DFT results

Bi in place of Si at the interface of C54-TiSi2(111) on Si(001) (1.12×10¹⁴ per cm²) was studied in HSE06 hybrid DFT (remark: an idealized interface; the same calculation in r2SCAN failed its lab check), where its ΔE_seg (bulk Si → interface) equals -1.10 eV, its E_seg (bulk C54-TiSi₂ → interface) equals -1.74 eV, its dopant partitioning energy, C54-TiSi₂ relative to Si equals 0.63 eV and its Schottky barrier height change for electrons relative to the clean interface equals -0.01 eV.

Within r2SCAN meta-GGA, Cd₆MgLi in P-6m2, no. 187 is found to have a volume-specific absorption cross-section σ_abs/V of a small sphere in H₂O (400–700 nm) of 6.6 μm²/μm³ and a volume-specific absorption cross-section σ_abs/V of a small sphere in H₂O (700–1350 nm) of 1.8 μm²/μm³.

Ag₂CsP₆O₁₈ in C2/m, no. 12 was studied in r2SCAN meta-GGA, where its minimum P–O interatomic distance equals 1.47 Å, its minimum Ag–O interatomic distance equals 2.05 Å and its minimum Cs–O interatomic distance equals 3.28 Å.

Within r2SCAN meta-GGA, AuZr₂N in Cmcm, no. 63 is found to have a principal EFG component Vzz at the N site of -0.30 ×10²¹ V/m², an electric field gradient asymmetry η at the nitrogen nucleus of 0.95, an absolute value of eQV_zz/h at the nitrogen nucleus of 0.149 MHz and a max. NQR freq. (N) of 0.147 MHz.

Within r2SCAN+U, Co-åkermanite (CoCa₂Si₂O₇) is found to have a net spin moment of 0.00 μB per atom.

Within r2SCAN+rVV10, PbRb₂I₂Br₂ in I4/mmm, no. 139 is found to have an energy separation ΔE to the next valence band of 0.73 eV.

Ba2RhNbO6 in P63/mmc was studied in HSE06 hybrid DFT, where its computed band gap Eg equals 3.02 eV.

Within HSE06 hybrid DFT, ScO₂ in C2/m, no. 12 is found to have a net spin moment of 0.00 μB per atom.